{"compound": "Sc4CoGa3", "space_group": "P4/mmm", "method": "r2SCAN", "states at the Fermi level [per eV per atom]": 0.32}
{"compound": "eta-W6Ni6C", "method": "r2SCAN", "absorption of a small sphere in water (400 to 700 nm) [μm²/μm³]": 12, "absorption of a small sphere in water (700 to 1350 nm) [μm²/μm³]": 3.4}